Simulation summary

Q: What does r²SCAN give for rhombohedral HgNiF₆ (R3̄)?
A: The elastic modulus C33 is 73.83 GPa, the elastic modulus C44 is 25.72 GPa, the Voigt-Reuss-Hill Poisson ratio ν_VRH is 0.341, the longitudinal acoustic velocity (polycrystalline average) is 3.149 km/s, the transverse wave speed c_T in a polycrystalline solid is 1.548 km/s and the Debye temperature from elastic constants is 222.7 K.

Q: What does HSE give for hexagonal PtRh₃ (P6₃/mmc)?
A: The electronic density of states near the Fermi level (within about 0.2 eV) is 1.470 states/eV per atom.

Q: What does r²SCAN+rVV10 with HSE06 band edges give for MoTeS on MoS2 (remark: this method failed a lab check: barrier for holes)?
A: The valence band step from the top layer to the bottom layer is -0.014 eV.

Q: What does r²SCAN give for tetragonal Sn₄Pt₃ScLa₂ (P4̄m2)?
A: The E_f is -1.0 eV atom⁻¹.